Calculated properties

## Cs₃Na₂AgF₉ (No. 164)
DFT (r2SCAN) results
ρλ along the worst axis: 376 ×10⁻¹⁶ Ω m²
transport spin polarization P_t: 100 %

## Ni₂CoAl (No. 139)
DFT (r2SCAN) results
ρλ along the worst axis: 12.2 ×10⁻¹⁶ Ω m²
transport spin polarization P_t: 69 %

## Cu₆AlSn (No. 187)
DFT (r2SCAN) results
ρλ along the worst axis: 9.03 ×10⁻¹⁶ Ω m²

## Sr₂Ca₆Mn₈O₂₁ (No. 1)
r2SCAN+U results
ρλ along the worst axis: 131 ×10⁻¹⁶ Ω m²
transport spin polarization P_t: 100 %

## La2Rh4ZnAs3 (P-4m2)
DFT (r2SCAN) results
ρλ along the worst axis: 57.1 ×10⁻¹⁶ Ω m²

## Ca2Zn2Sn (Immm)
DFT (r2SCAN) results
ρλ along the worst axis: 26.7 ×10⁻¹⁶ Ω m²

## Sr₃Ni₄Ir₂As₆ (No. 71)
DFT (r2SCAN) results
ρλ along the worst axis: 33.4 ×10⁻¹⁶ Ω m²

## CaPd₄Sb₂ (No. 136)
DFT (r2SCAN) results
ρλ along the worst axis: 24.8 ×10⁻¹⁶ Ω m²